Simulation summary

[HSE06] CdAgCsO₂ [C2/m, no. 12] (remark: without LO-TO splitting): highest phonon wavenumber at q = 0 (without LO–TO splitting) = 522 1/cm
[r2SCAN] Mo₆V₅Nb [Immm, no. 71]: hyperbolic bandwidth = 0.00 eV, mean imaginary part of the interband dielectric function from 800 to 2500 nm = 37
[HLE16] In₂SiO₅ [P1̄, no. 2], Mg-for-In substitution (site 4 of 4), 1 in every 8 substituted: net spin magnetization integrated over the cell = 1.003 μ_B, maximum spin magnetic moment on a single atom = 0.173 μ_B
[r2SCAN+rVV10 with HSE06 band edges] Hg2GeO4 [Fddd], La on Hg's site, in equilibrium with the phases into which the crystal would decompose (remark: further charges may be stable): ΔE_f(q = +1) with the Fermi energy at the VBM = -1.19 eV, ΔE_f(q = 0) with the Fermi energy at the VBM = 1.05 eV